DFT results

| Formula | Symmetry | Method | Result |
|---|---|---|---|
| CoMnO4 | C2/m | r²SCAN+U+rVV10 | m_e* (13° from [10−1]) 0.81 m_0; conduction-band effective mass along b 0.90 m_0; m_e* (28° from [101]) 2.1 m_0 |
| C9H5N | P-1 | r²SCAN+rVV10 | m_e* (10° from [10−1]) 1.5 m_0; electron effective mass at 31° from the normal to the bc plane 3.3 m_0; effective mass of electrons at an angle of 11° to the crystallographic b axis 6.7 m_0 |
| Li2PbThSe4 | P2/m | r²SCAN+rVV10 | [101]-direction electron mass 0.60 m_0; conduction-band effective mass along b 0.65 m_0; m_e* (3° from [10−1]) 7.1 m_0 |
| KCrV2O7 | P2/c | r²SCAN+U | conduction-band effective mass along b 4.4 m_0; conduction-band effective mass along c 5.1 m_0 |